compound & symmetry & theory & result \\
\hline
CoPd & Pmma & r²SCAN & ρλ product along the least favorable axis 10.1 ×10⁻¹⁶ Ω m²; current spin polarization 52 % \\
tetragonal Y3ScRu4 & P4/mmm, No. 123 & r²SCAN & ρλ product along the least favorable axis 11.2 ×10⁻¹⁶ Ω m² \\
tetragonal Sc4MnRu5 & P4/mmm, No. 123 & r²SCAN & ρλ product along the least favorable axis 20.5 ×10⁻¹⁶ Ω m² \\
TaVCrRu & P4mm & r²SCAN & ρλ product along the least favorable axis 19.3 ×10⁻¹⁶ Ω m² \\
hexagonal Ta6FeAs2 & P-62m, No. 189 & r²SCAN & ρλ product along the least favorable axis 18.4 ×10⁻¹⁶ Ω m² \\
orthorhombic Ni8Al2P & Immm, No. 71 & r²SCAN & ρλ product along the least favorable axis 21.5 ×10⁻¹⁶ Ω m² \\
monoclinic Sr5RhAg2 & C2/c, No. 15 & r²SCAN & ρλ product along the least favorable axis 53.4 ×10⁻¹⁶ Ω m² \\
orthorhombic MgCoSi3 & Cmmm, No. 65 & r²SCAN & ρλ product along the least favorable axis 30.2 ×10⁻¹⁶ Ω m² \\
tetragonal YPd2Al9 & I41/amd, No. 141 & r²SCAN & ρλ product along the least favorable axis 22.7 ×10⁻¹⁶ Ω m² \\
orthorhombic Ru5RhGa6 & Immm, No. 71 & r²SCAN & ρλ product along the least favorable axis 9.35 ×10⁻¹⁶ Ω m²; current spin polarization -1 % \\
TaVW & Imma & r²SCAN & ρλ product along the least favorable axis 15.6 ×10⁻¹⁶ Ω m² \\
monoclinic NdCoC2 & Cc, No. 9 & r²SCAN & ρλ product along the least favorable axis 242 ×10⁻¹⁶ Ω m² \\
tetragonal La2Co4Ge3P & P4mm, No. 99 & r²SCAN & ρλ product along the least favorable axis 16.6 ×10⁻¹⁶ Ω m²; current spin polarization 35 % \\
orthorhombic Ir4Cu2B3 & Amm2, No. 38 & r²SCAN & ρλ product along the least favorable axis 38.5 ×10⁻¹⁶ Ω m² \\
orthorhombic RhSn4 & Ccce, No. 68 & r²SCAN & ρλ product along the least favorable axis 21.8 ×10⁻¹⁶ Ω m² \\
monoclinic Fe2Ni3Pd4 & C2/m, No. 12 & r²SCAN & ρλ product along the least favorable axis 16.2 ×10⁻¹⁶ Ω m²; current spin polarization 67 % \\